Calculated properties

Compound	Method	Remark	Result
cubic AlP(110)/monoclinic In2Ge2O7(110) interface	r²SCAN+rVV10	-	work of separation 1.81 J/m²; shortest distance across 1.78 Å; interface dipole 0.51 eV
rock-salt InTe(111)/cubic GaP(110) interface	r²SCAN+rVV10	this method failed a lab check: work of separation	work of separation 0.79 J/m²
I-42m Cu2CdSiTe4(001) on Pm-3m BaSnO3(100)	r²SCAN+rVV10	-	work of separation 0.853 J/m²; shortest distance across 1.94 Å; interface dipole -0.477 eV
cubic LaSb(100)/L12 CuAu3(100) interface	r²SCAN+rVV10	-	work of separation 1.83 J/m²; shortest distance across 2.72 Å; contact potential -1.20 eV
Fm-3m Cs2ZrCl6(100) on Pbcn BiVO4(010)	r²SCAN+rVV10	-	work of separation 0.223 J/m²; shortest distance across 3.07 Å; interface dipole -0.686 eV
cubic FeNi3(111)/cubic Xe(111) interface	r²SCAN+rVV10	this method failed a lab check: work of separation	work of separation 0.238 J/m²
Ni(111)/HfO2(100) (polar orthorhombic hafnia structure) interface	r²SCAN+rVV10	this method failed a lab check: a work of adhesion's change between two substrates	work of separation 1.42 J/m²; work of adhesion (at most twice the metal's surface energy) 1.42 J/m²; contact angle 115 degrees
Fm-3m Ni(111) on Fm-3m NiSi2(111)	r²SCAN+rVV10	-	work of separation 3.62 J/m²; shortest distance across 2.09 Å; contact potential 0.254 eV
tetragonal AgAlSe2(110)/hexagonal BeO(10-10) interface	r²SCAN+rVV10	-	work of separation 0.863 J/m²; shortest distance across 1.87 Å; interface dipole 1.09 eV
P-62m NaO(0001) on P63/mmc MgMoN2(10-10)	r²SCAN+rVV10	-	work of separation 2.08 J/m²; shortest distance across 2.02 Å; interface dipole 0.14 eV
trigonal Sb2Te(0001)/tetragonal CuGaTe2(110) interface	r²SCAN+rVV10	this method failed a lab check: work of separation	work of separation 0.18 J/m²
hexagonal WN(10-10)/tetragonal TiH2(101) interface	r²SCAN+rVV10	-	work of separation 2.13 J/m²; shortest distance across 2.03 Å; contact potential 0.98 eV
cubic AlP(110)/rhombohedral RbTmO2(10-14) interface, coincidence cell 2	r²SCAN+rVV10	-	work of separation 0.945 J/m²; shortest distance across 1.78 Å; interface dipole 3.16 eV
hexagonal Hf5Si3(10-10)/fcc Cu(110) interface, coincidence cell 3	r²SCAN+rVV10	-	work of separation 3.57 J/m²; shortest distance across 2.49 Å; contact potential -0.442 eV
orthorhombic Ge2ON2(110)/orthorhombic ScAlN2(010) [wurtzite (10-10)] interface, coincidence cell 2	r²SCAN+rVV10	-	work of separation 2.95 J/m²; shortest distance across 1.87 Å; interface dipole 2.70 eV
Fm-3m SrF2(110) on Ia-3 La2O3(110)	r²SCAN+rVV10	-	work of separation 1.58 J/m²; shortest distance across 2.42 Å; interface dipole 0.13 eV